Calculated properties

formula & symmetry & system & experiment & method & remark & result \\
\hline
orthorhombic GaZn2GeI3 & No. 25 & - & - & r2SCAN meta-GGA & - & mass per unit volume 4.82 g/cm3; energy above the convex hull of competing phases 76 meV/atom; crystal binding energy relative to isolated atoms 2.30 eV/atom \\
cubic Ga13Cs6Ge13As8 & No. 216 & - & - & r2SCAN meta-GGA & - & mass per unit volume 5.47 g/cm3; energy above the convex hull of competing phases 20 meV/atom; crystal binding energy relative to isolated atoms 3.15 eV/atom; density of states at the Fermi level 0.07 per eV per atom \\
tetragonal Ru2V2Ti & No. 139 & - & - & r2SCAN meta-GGA & - & mass per unit volume 8.52 g/cm3; energy above the convex hull of competing phases 39 meV/atom; crystal binding energy relative to isolated atoms 5.84 eV/atom; density of states at the Fermi level 0.73 per eV per atom \\
Sr6SnPbNF & F-43m & - & - & r2SCAN meta-GGA & - & mass per unit volume 5.133 g/cm3; average nearest-neighbor distance ⟨d_NN⟩ 2.780 Å; unit cell dimension a 10.46 Å; mean Sr-site bond distance (CN = 2) 2.615 Å \\
hexagonal IrRu3 & No. 194 & - & - & r2SCAN meta-GGA & - & mass per unit volume 15.07 g/cm3; energy above the convex hull of competing phases -11 meV/atom; crystal binding energy relative to isolated atoms 6.55 eV/atom; density of states at the Fermi level 0.74 per eV per atom \\
La2AgAl4Si3 & P-4m2 & - & - & r2SCAN meta-GGA & - & mass per unit volume 4.83 g/cm3 \\
cubic CdNi4Ti & No. 216 & - & - & r2SCAN meta-GGA & - & mass per unit volume 8.71 g/cm3; energy above the convex hull of competing phases 88 meV/atom; crystal binding energy relative to isolated atoms 4.29 eV/atom; density of states at the Fermi level 0.68 per eV per atom \\
monoclinic TaZn3LiN4 & No. 12 & - & - & r2SCAN meta-GGA & - & mass per unit volume 7.00 g/cm3; crystal binding energy relative to isolated atoms 4.19 eV/atom \\
LiTaO2 & R3m & - & - & r2SCAN meta-GGA & - & mass per unit volume 9.53 g/cm3; energy above the convex hull of competing phases 26 meV/atom; crystal binding energy relative to isolated atoms 6.34 eV/atom \\
tetragonal InCuSn2 & No. 123 & - & - & r2SCAN meta-GGA & - & mass per unit volume 7.614 g/cm3; average nearest-neighbor distance ⟨d_NN⟩ 3.143 Å; unit cell dimension a 4.601 Å; c 4.283 Å; mean Sn-site bond distance (CN = 12) 3.180 Å \\
monoclinic WTi3N6 & No. 6 & - & - & r2SCAN meta-GGA & - & mass per unit volume 6.67 g/cm3; crystal binding energy relative to isolated atoms 6.24 eV/atom; density of states at the Fermi level 0.08 per eV per atom \\
rhombohedral Cd3Zn2Se3Te2 & No. 160 & - & - & r2SCAN meta-GGA & - & mass per unit volume 5.549 g/cm3; average nearest-neighbor distance ⟨d_NN⟩ 2.588 Å; unit cell dimension a 4.324 Å; c 53.24 Å; mean Zn-site bond distance (CN = 4) 2.574 Å \\
tetragonal In4PN2Sb & No. 82 & - & - & r2SCAN meta-GGA & - & mass per unit volume 6.105 g/cm3; average nearest-neighbor distance ⟨d_NN⟩ 2.322 Å; unit cell dimension a 5.663 Å; c 10.86 Å; mean N-site bond distance (CN = 4) 2.209 Å \\
tetragonal NbScGe & No. 129 & - & - & r2SCAN meta-GGA & - & mass per unit volume 6.13 g/cm3; energy above the convex hull of competing phases -28 meV/atom; crystal binding energy relative to isolated atoms 5.50 eV/atom; density of states at the Fermi level 0.45 per eV per atom \\
Ta2N & Pnnm & - & Ta2N (P63/mmc): cohesive energy 7.98 eV per atom (atomization enthalpy at 298 K, thermochemical cycle); Ta2N (hexagonal, P63/mmc): density 15600 kg/m³, or 15.6 g/cm³ & r2SCAN meta-GGA & - & mass per unit volume 15.70 g/cm3; crystal binding energy relative to isolated atoms 7.90 eV/atom; density of states at the Fermi level 0.392 per eV per atom \\
Zn4SeS3 & R3m & - & - & r2SCAN+rVV10 & - & mass per unit volume 4.51 g/cm3; energy above the convex hull of competing phases 9 meV/atom; crystal binding energy relative to isolated atoms 3.26 eV/atom \\
L12 PtNi3 & Pm-3m & +1.5% uniaxial strain along [110] & - & DFT (PBEsol) & - & mass per unit volume 13.14 g/cm3; average nearest-neighbor distance ⟨d_NN⟩ 2.543 Å; smallest first-neighbour distance of nickel 2.543 Å; longest Ni bond length in the first coordination shell 2.583 Å; average Poisson strain -0.447 % \\
monoclinic ScAs3Se6 & No. 12 & - & - & r2SCAN+rVV10 & - & mass per unit volume 5.19 g/cm3; energy above the convex hull of competing phases 58 meV/atom; crystal binding energy relative to isolated atoms 3.50 eV/atom \\
monoclinic Zn6Te2Se4O8 & No. 4 & treated as non-magnetic & - & r2SCAN+rVV10 & - & mass per unit volume 5.07 g/cm3; crystal binding energy relative to isolated atoms 3.54 eV/atom \\
trigonal In2Bi2Se5 & No. 164 & - & - & r2SCAN+rVV10 & - & mass per unit volume 6.55 g/cm3; energy above the convex hull of competing phases 14 meV/atom; crystal binding energy relative to isolated atoms 3.18 eV/atom \\
orthorhombic CaSbO2I & No. 63 & - & - & r2SCAN+rVV10 & - & mass per unit volume 5.29 g/cm3; energy above the convex hull of competing phases -48 meV/atom; crystal binding energy relative to isolated atoms 4.50 eV/atom \\
amorphous Zr0.66Al0.34O1.83 & - & - & - & r2SCAN+rVV10 & a learned potential made the glass & dens. 4.94 g/cm3 \\
orthorhombic Ti3Y2O9 & No. 26 & - & - & r2SCAN meta-GGA & - & mass per unit volume 4.72 g/cm3; energy above the convex hull of competing phases 36 meV/atom; crystal binding energy relative to isolated atoms 6.97 eV/atom \\
amorphous Ta0.89Sc0.11O2.39 & - & - & - & r2SCAN+rVV10 & a learned potential made the glass & dens. 7.29 g/cm3 \\
monoclinic PF3 & No. 8 & - & - & r2SCAN+rVV10 & - & mass per unit volume 2.31 g/cm3; energy above the convex hull of competing phases 32 meV/atom; crystal binding energy relative to isolated atoms 4.04 eV/atom \\
cubic AlRuTi2 & No. 225 & - & - & r2SCAN meta-GGA & - & mass per unit volume 6.14 g/cm3; crystal binding energy relative to isolated atoms 5.30 eV/atom; density of states at the Fermi level 0.944 per eV per atom \\
tetragonal Pd3ScCd2 & No. 123 & - & - & DFT (PBEsol) & - & mass per unit volume 9.687 g/cm3; average nearest-neighbor distance ⟨d_NN⟩ 2.791 Å; unit cell dimension a 3.354 Å; c 8.974 Å; mean Cd-site bond distance (CN = 14) 2.991 Å \\
Fe2SiO3Se & I4/mmm & - & - & r2SCAN+rVV10 & - & mass per unit volume 4.01 g/cm3; energy above the convex hull of competing phases 74 meV/atom; crystal binding energy relative to isolated atoms 5.47 eV/atom \\
monoclinic CsO4Cl & No. 8 & - & CsO4Cl (Pnma): density 3.33 g/cm³ (277 K) & r2SCAN meta-GGA & - & mass per unit volume 2.81 g/cm3; energy above the convex hull of competing phases 50 meV/atom; crystal binding energy relative to isolated atoms 2.94 eV/atom \\
MoW5Co2 & P-4m2 & - & - & r2SCAN meta-GGA & - & mass per unit volume 16.01 g/cm3; average nearest-neighbor distance ⟨d_NN⟩ 2.517 Å; unit cell dimension a 4.911 Å; c 4.874 Å; average distance between Mo and its 14 nearest neighbours 2.848 Å; average distance between W and its 14 nearest neighbours 2.846 Å \\
alpha-ThSi2 & - & - & density 7.79 g/cm³ (α, tetragonal, theoretical density) & r2SCAN meta-GGA & - & mass per unit volume 7.77 g/cm3; energy above the convex hull of competing phases 14 meV/atom; crystal binding energy relative to isolated atoms 5.71 eV/atom; density of states at the Fermi level 0.68 per eV per atom \\
amorphous In0.67Ga0.17Al0.16Ox & - & - & - & r2SCAN+rVV10 & a learned potential made the glass & dens. 6.16 g/cm3 \\